- K2BaAu3Bi3 in P63/mcm: r2SCAN meta-GGA volume of the unit cell (18 atoms) 607.0 Å³, volume per atom 33.72 Å³